compound, symmetry, functional, result
CuAu-type IrNb, -, PET-OMAD-S (machine-learned potential), unit-cell volume (Z = 1) 31.13 Å³
wurtzite AlSb, -, revPBE, volume of the conventional unit cell (Z = 2) 122.6 Å³
Ta5Te2, I4/mmm, r²SCAN+D3(BJ), volume of the unit cell (Z = 2) 293.6 Å³
Ti3ZrN2, Imma, AM05, volume of the conventional unit cell 312.9 Å³; number of formula units Z 4; volume per atom 13.04 Å³
CaYRh2, Fm-3m, r²SCAN+SOC, unit cell volume 313.7 Å³; number of atoms in the cell 16; volume per atom 19.61 Å³
GaInN2, P3m1, DFT-r2SCAN, volume of the conventional unit cell 54.03 Å³; number of atoms in the cell 4
SnZrBa2O6, P4/mmm, DFT-PBE, cell volume V 149.4 Å³; number of atoms in the cell 10; volume per atom 14.94 Å³
Ca2BaN2, P-3m1, r²SCAN+rVV10, volume of the conventional unit cell (5 atoms) 98.80 Å³
V4ZrHf3C6N2, Pm, PET-OMAD-S (machine-learned potential), unit-cell volume 164.8 Å³; number of formula units Z 1
Rh2TbGe2, I4/mmm, DFT-r2SCAN, unit cell volume (10 atoms) 174.1 Å³; volume per atom 17.41 Å³
AsH4Br, P4/nmm, HSE06+D3, cell volume (Z = 2) 166.8 Å³; volume per atom 13.90 Å³
chalcopyrite GaAgS2, -, PET-OMAD-S (machine-learned potential), cell volume 335.3 Å³; number of atoms in the cell 16; volume per atom 20.96 Å³
CSiO4, Imm2, MACE-MPA-0+D3(BJ) (machine-learned potential), volume of the conventional unit cell 303.5 Å³; number of atoms in the cell 24; volume per atom 12.65 Å³
CdPb2H6, I4/mmm, MS2, unit cell volume (18 atoms) 222.7 Å³; volume per atom 12.37 Å³
Zn2MgPSb, P4mm, PET-OMat-S (machine-learned potential), unit cell volume 112.0 Å³; number of atoms in the cell 5
Ag2CuAu9, Cmmm, DFT-PBEsol, unit cell volume (Z = 2) 396.1 Å³
Ga2Al, Fd-3m, DFT-PBEsol, unit cell volume (Z = 8) 431.5 Å³
V2ZnSe4, C2/m, PET-OMAD-S (machine-learned potential), cell volume V 249.5 Å³; number of formula units Z 2; volume per atom 17.82 Å³
Ga5N2Sb3, Cm, PET-MAD-S 1.6 (machine-learned potential), conventional cell volume (Z = 2) 408.1 Å³; volume per atom 20.40 Å³
In2CdSiAs4, I-42m, DFT-HSE06, cell volume V (Z = 2) 418.0 Å³
MoZr15O32, P1, DFT-r2SCAN, unit cell volume (Z = 1) 563.5 Å³
ordered Sn0.75Ge0.25, P-4m2, r²SCAN+rVV10, conventional cell volume (4 atoms) 126.4 Å³; volume per atom 31.59 Å³
Ti2InB2, P-6m2, DFT-r2SCAN, unit cell volume (5 atoms) 64.50 Å³
Hg3SeTe2, Imm2, DFT-PBEsol, volume of the unit cell (Z = 2) 391.6 Å³